Formula & Space group & Method & Twice the first moment of the Eliashberg function α²F(ω) [meV²] & ω$_{log}$ (r2SCAN, with any SOC correction) [meV] \\
\hline
La$_2$Sb$_4$Zn & P$\bar{4}$m2, tetragonal & Eliashberg theory (on r²SCAN's linear response, with PBEsol's spin-orbit correction) & 56 & 10.3 \\